Simulation summary

[r²SCAN+rVV10] BaSb2F12 (space group P-1): phonon entropy at 50 K = 45 J/(mol K), phonon entropy at 100 K = 128 J/(mol K), phonon entropy at 200 K = 273 J/(mol K), phonon entropy at 298 K = 386 J/(mol K), phonon entropy at 600 K = 618 J/(mol K), phonon entropy at 1000 K = 802 J/(mol K)
[DFT-r2SCAN] Sc4Rh2Ir (space group R-3m): convex hull distance ΔE_hull = 78 meV atom⁻¹, cohesive energy Ec = 5.78 eV atom⁻¹, Fermi-level density of states = 0.64 per eV per atom, γ_bare = 10.64 mJ/(mol K²), density = 7.36 g cm⁻³, E_form (SOC) = -0.898 eV atom⁻¹
[DFT-r2SCAN] Ga2Ir4NiMg (space group P4/mmm): convex hull distance ΔE_hull = 27 meV atom⁻¹, cohesive energy Ec = 5.45 eV atom⁻¹, Fermi-level density of states = 0.32 per eV per atom, γ_bare = 5.92 mJ/(mol K²), density = 15.11 g cm⁻³, E_form (SOC) = -0.357 eV atom⁻¹
[DFT-r2SCAN] InAuYb (space group P-62m): isochoric molar heat capacity at 50 K = 45.6 J/(mol K), isochoric molar heat capacity at 100 K = 65.1 J/(mol K), isochoric molar heat capacity at 200 K = 72.0 J/(mol K), isochoric molar heat capacity at 298 K = 73.5 J/(mol K), isochoric molar heat capacity at 600 K = 74.4 J/(mol K), isochoric molar heat capacity at 1000 K = 74.7 J/(mol K)
[r²SCAN+rVV10] non-crystalline Al-Mg-O (cation ratio Al:Mg = 87:13) (remark: a learned potential made the glass): S_vib(300 K) = 1.60 k_B per atom, zero-point energy (ZPE) = 89.5 meV atom⁻¹
[DFT-r2SCAN] Au3CaGe (space group I4mm): convex hull distance ΔE_hull = 50 meV atom⁻¹, cohesive energy Ec = 3.72 eV atom⁻¹, Fermi-level density of states = 0.36 per eV per atom, γ_bare = 4.30 mJ/(mol K²), density = 11.04 g cm⁻³, E_form (SOC) = -0.479 eV atom⁻¹
[DFT-r2SCAN] AuPt4Fe5 (space group P4/mmm): convex hull distance ΔE_hull = 28 meV atom⁻¹, cohesive energy Ec = 5.20 eV atom⁻¹, Fermi-level density of states = 0.63 per eV per atom, γ_bare = 14.8 mJ/(mol K²), density = 14.79 g cm⁻³, E_form (SOC) = -0.247 eV atom⁻¹
[DFT-r2SCAN] AlGa4Mg (space group P-6m2): convex hull distance ΔE_hull = 87 meV atom⁻¹, cohesive energy Ec = 2.77 eV atom⁻¹, Fermi-level density of states = 0.31 per eV per atom, γ_bare = 4.38 mJ/(mol K²), density = 5.00 g cm⁻³
[DFT-r2SCAN] Sr3Zn8In3 (space group Immm): convex hull distance ΔE_hull = 85 meV atom⁻¹, cohesive energy Ec = 2.03 eV atom⁻¹, Fermi-level density of states = 0.40 per eV per atom, γ_bare = 13.3 mJ/(mol K²), density = 6.11 g cm⁻³
[r²SCAN+rVV10] non-crystalline AlScON (38.8 at.% Al, 4.3 at.% Sc, 41.6 at.% O and 15.4 at.% N) (remark: a learned potential made the glass): S_vib(300 K) = 1.56 k_B per atom, zero-point energy (ZPE) = 90.2 meV atom⁻¹
[PBEsol+DMFT] Cu2YO4 (space group I41/a): Sommerfeld coefficient γ = 18.942 mJ/(mol K²)
[DFT-r2SCAN] RhCu5Zn6 (space group Cmmm): convex hull distance ΔE_hull = 28 meV atom⁻¹, cohesive energy Ec = 2.98 eV atom⁻¹, Fermi-level density of states = 0.31 per eV per atom, γ_bare = 8.8 mJ/(mol K²), density = 8.90 g cm⁻³